{"formula": "SnCrO₂", "sg": "R3̄m", "xc": "r2SCAN+U", "unscreened plasma energy of free electrons [eV]": 6.69, "least unscreened plasma energy over polarisations [eV]": 0.80, "lowest plasmon [eV]": 10.56, "plasmonic quality −ε1/ε2 at 633 nm": 2.8, "sunlight absorbed by an opaque piece [%]": 36}
{"formula": "Cu₂PtMg₈", "sg": "C2/m", "xc": "r2SCAN meta-GGA", "wavelength (dip in reflectance) [nm]": 720, "reflectance (dip in reflectance) [%]": 72}